First-principles data

| formula | space group | theory | result |
|---|---|---|---|
| marcasite-type RuP2 | Pnnm, #58 | PBEsol | cell volume V 85.69 Å³; number of atoms in the cell 6 |
| hexagonal BeB2 | P6_3/mmc, #194 | r2SCAN+rVV10 | volume of the conventional unit cell 38.82 Å³; number of atoms in the cell 6 |
| orthorhombic Hf2TiNb2N5 | Immm, #71 | SevenNet-0 (machine-learned potential) | conventional cell volume 221.6 Å³; number of atoms in the cell 20 |
| γ-Mg2SiO4 | - | rigid-ion Morse (force field) | conventional cell volume 542.0 Å³; number of formula units Z 8 |
| β-Hg2MoO4 | P2_1/c, #14 | rev-vdW-DF2 | unit cell volume (28 atoms) 507.6 Å³; volume per atom 18.13 Å³ |
| Li2MnReO6 | R-3 | r2SCAN | volume of the unit cell (hexagonal axes) 576.6 Å³; number of formula units Z 6 |
| AgGePSe | R3m | r2SCAN | volume of the conventional unit cell (hexagonal axes) 275.1 Å³; number of atoms in the cell 12; volume per atom 22.93 Å³ |
| cubic PbHfS3 | Pm-3m, #221 | LDA | volume of the conventional unit cell (5 atoms) 114.9 Å³ |
| trigonal Ca3LaH9 | P-3m1, #164 | r2SCAN | cell volume 490.2 Å³; number of formula units Z 3 |
| orthorhombic Mo2O5 | Pmmn, #59 | r2SCAN+U | unit cell volume 192.5 Å³; number of formula units Z 2; volume per atom 13.75 Å³ |
| orthorhombic CsNaRhH5 | Pma2, #28 | r2SCAN | unit cell volume (16 atoms) 234.4 Å³; volume per atom 14.65 Å³ |
| rhombohedral PdCdF6 | R-3, #148 | PET-OMAD-S (machine-learned potential) | volume of the conventional unit cell (hexagonal axes, Z = 3) 328.8 Å³ |
| orthorhombic Mg8In3Sn2 | Cmmm, #65 | r2SCAN | unit cell volume (26 atoms) 653.1 Å³ |
| D022 NbAl3 | I4/mmm, #139 | r2SCAN | conventional cell volume 126.1 Å³; number of atoms in the cell 8 |
| tetragonal SrPbSn2O6 | I-42m, #121 | HSE06 | unit cell volume (20 atoms) 266.8 Å³ |
| CrRh5 | P4/mmm | PET-OMat-S (machine-learned potential) | volume of the conventional unit cell (6 atoms) 81.94 Å³ |
| tetragonal Ce2CoO4 | I4/mmm, #139 | PBE | volume of the conventional unit cell 178.7 Å³; number of atoms in the cell 14 |
| CsCl-type RuGa | - | r2SCAN | unit cell volume 26.95 Å³; number of atoms in the cell 2; volume per atom 13.47 Å³ |
| orthorhombic AgCd2InSe4 | Fmm2, #42 | r2SCAN | volume of the conventional unit cell (32 atoms) 911.8 Å³ |
| monoclinic Cs3Ag3Ta2S8 | C2, #5 | r2SCAN+rVV10 | volume of the unit cell 943.0 Å³; number of atoms in the cell 32 |
| triclinic Y4AlIn3O12 | P-1, #2 | MACE-MPA-0 (machine-learned potential) | conventional cell volume 254.4 Å³; number of formula units Z 1 |
| tetragonal Al4PAs2Sb | P-4m2, #115 | PET-OMat-S (machine-learned potential) | cell volume (8 atoms) 194.9 Å³ |
| orthorhombic Sc3P2Se | Immm, #71 | HSE06 | unit-cell volume (12 atoms) 229.1 Å³ |
| tetragonal LaHfCu2 | P4/mmm, #123 | PBEsol | unit-cell volume (4 atoms) 77.56 Å³; volume per atom 19.39 Å³ |
| triclinic Sc4V2O11 | P-1, #2 | r2SCAN+U | unit-cell volume 215.1 Å³; number of atoms in the cell 17 |
| orthorhombic CsAuHgS2 | Cmme, #67 | PBEsol | cell volume (20 atoms) 564.3 Å³; volume per atom 28.22 Å³ |
| BaMgF4 | Cmc21 | rev-vdW-DF2 | cell volume V (24 atoms) 352.6 Å³ |
| cubic Ba2ZrHfO6 | Fm-3m, #225 | MACE-MPA-0 (machine-learned potential) | volume of the unit cell 605.7 Å³; number of atoms in the cell 40 |
| monoclinic Mn2CrO4 | C2/c, #15 | MACE-MPA-0 (machine-learned potential) | cell volume V 327.4 Å³; number of formula units Z 4 |
| monoclinic Ba2GaSnP | P2_1/m, #11 | SevenNet-0 (machine-learned potential) | unit cell volume (Z = 2) 355.6 Å³ |
| SnMoS4 | P2/m | optB88-vdW | cell volume 127.1 Å³; number of atoms in the cell 6 |
| tetragonal Mn2Fe3Si | P4mm, #99 | r2SCAN | unit-cell volume 144.0 Å³; number of formula units Z 2 |